Calculated properties

With r2SCAN, we obtain for Zr2MoCu (space group Fm-3m) an interband ε2 (0.5 eV) of 60, an interband ε2 (0.75 eV) of 72, an interband ε2 (1 eV) of 44, an interband ε2 (1.25 eV) of 44, an interband ε2 (1.5 eV) of 41 and an interband ε2 (2 eV) of 24.
With r²SCAN+rVV10, we obtain for TaTe4 (space group P4/ncc) (at 300 K) a median free path (heat carriers) of 74 nm, a median speed (heat carriers) of 2.0 km/s and a median lifetime (heat carriers) of 38 ps.
With r²SCAN+D3(BJ), we obtain for a neutral Zr-on-Hf antisite in HfZrO4 (space group I41md) (24-atom cell, from the pure elements) a formation energy of 0.10 eV.
Calculations on Hf2Sn3Te10 (space group P-3m1) (+2% biaxial strain in the (0001) plane, other dimensions held) with rev-vdW-DF2 yield a density of states within about 0.4 eV of the Fermi level of 0.456 states/eV per atom, an energy relative to the unstrained cell of 4.771 meV/atom and a mean in-plane stress, positive in tension of 1.515 GPa.
Calculations on the (010) surface of Pd5Se (space group C2/m) (10.8 Å film) with vdW-DF2 yield a density of states within about 0.2 eV of the Fermi level of 0.891 states/eV per atom.
With r2SCAN, we obtain for NiV2S4 (space group Fd-3m) a density of 4.11 g/cm³.
Calculations on the (10-10) surface of Sc2GeS (space group R-3m) (5.4 Å film) with r2SCAN yield a density of states within about 0.2 eV of the Fermi level of 0.646 states/eV per atom.
With r2SCAN, we obtain for TiAuZn (space group P63/mmc) an interband ε2 (0.5 eV) of 82, an interband ε2 (0.75 eV) of 39, an interband ε2 (1 eV) of 38, an interband ε2 (1.25 eV) of 39, an interband ε2 (1.5 eV) of 30 and an interband ε2 (2 eV) of 21.
Calculations on Ra4ScWReO12 (space group R3m) with r2SCAN yield a nearest neighbours (Re–O) of 1.82 Å, a nearest neighbours (W–O) of 1.83 Å, a nearest neighbours (Sc–O) of 2.08 Å and a nearest neighbours (Ra–O) of 2.83 Å.
With r2SCAN, we obtain for RbC3O3N7 (space group Pca21) a field gradient Vzz (Rb) of 2.70 ×10²¹ V/m², a field gradient's asymmetry (Rb) of 0.44, a quadrupole coupling size (Rb) of 8.72 MHz and a highest NQR line (Rb) of 4.50 MHz.
Calculations on C on Al's site in amorphous HfAl2O5 with HSE06 (remark: this method failed its lab check; a learned potential made the glass) yield a standard deviation over sites of the transition level above valence band (+1/0) of 0.23 eV, a standard deviation over sites of the transition level above valence band (0/-1) of 0.29 eV and a standard deviation over sites of the transition level above valence band (+1/-1) of 0.09 eV.
Calculations on A15 Cr3Ge (-0.5% uniaxial strain along [111]) with r2SCAN yield a density of states within about 0.2 eV of the Fermi level of 0.715 states/eV per atom, an energy relative to the unstrained cell of 0.332 meV/atom and a uniaxial stress, positive in tension of -1.740 GPa.
Calculations on a film of In(101) on HfO2(101) (tetragonal zirconia type) with r²SCAN+rVV10 with HSE06 band edges yield an electron barrier of 1.81 eV.
Calculations on Pb2MgCl6 (space group P42/mnm) with r²SCAN+rVV10 shifted to the HSE06 gap yield an onset of direct absorption at 1 per μm of 4.85 eV, a computed onset above band gap of 0.32 eV, an onset of direct absorption at 10 per μm of 4.99 eV, a direct absorption at 589 nm of 0.00 per μm and an efficiency of an ideal solar cell 0.5 μm thick by direct absorption of 0.0 %.
Calculations on La2Zn4Al3Ge (space group P-4m2) with r2SCAN yield a density of 5.78 g/cm³.
With LDA, we obtain for hexagonal diamond Sn (space group P63/mmc) a computed band gap of 0.00 eV. In experiments on Sn (α), the band gap is 0.0 eV (0 K, direct).
With r2SCAN, we obtain for W5Mo (space group C2/m) (+1.2% biaxial strain in the (100) plane) a density of states within about 0.2 eV of the Fermi level of 0.427 states/eV per atom, an energy relative to the unstrained cell of 7.990 meV/atom and a mean in-plane stress, positive in tension of 6.907 GPa.
With r2SCAN, we obtain for YCuSnS3 (space group P21/m) a band edge's slope at 300 K (valence edge at a fixed lattice) of 0.18 meV/K, a band edge's zero point shift (valence edge at a fixed lattice) of 51 meV and a band edge's shift at 300 K (valence edge at a fixed lattice) of 85 meV.
Calculations on KCdSbTe3 (space group P21/m) with r²SCAN+rVV10 yield a formation energy of -0.57 eV/atom.
With r²SCAN with HSE06 band edges, we obtain for an As atom occupying a Te lattice site (AsTe) in marcasite-type OsTe2 a zero phonon line (electron capture at charge 0) of 0.86 eV, a relaxation energy (electron capture at charge 0) of 0.23 eV, a mean phonon energy (electron capture at charge 0) of 21 meV, a lower bound on the Huang Rhys factor (electron capture at charge 0) of 10.7, a classical barrier to nonradiative capture (electron capture at charge 0) of 0.44 eV and an emission peak if radiative (electron capture at charge 0) of 0.63 eV.
With r²SCAN+U, we obtain for CrOsO4 (space group Pnc2) a computed least direct gap of 0.35 eV.
With r2SCAN, we obtain for HfCu3Zn (space group P21/m) a unscreened plasma energy of free electrons of 4.20 eV, a least unscreened plasma energy over polarisations of 2.98 eV, a lowest plasmon of 13.59 eV, a plasmonic quality −ε1/ε2 at 633 nm of 0.48, a sunlight absorbed by an opaque piece of 37 % and a daylight through a 10 nm film of 28 %.
With r2SCAN, we obtain for Co7P4 (space group P-6m2) a plasma frequency of 1.76 eV, a rms Fermi velocity of 1.87 ×10⁵ m/s, a resistivity times mean free path of 33.9 ×10⁻¹⁶ Ω m², a lowest plasma frequency of 1.67 eV, a highest plasma frequency of 1.93 eV and a resistivity times mean free path along best axis of 29.6 ×10⁻¹⁶ Ω m².
With r2SCAN, we obtain for Y3Mg3Ir2Ag (space group P-62m) a bulk modulus of 86 GPa.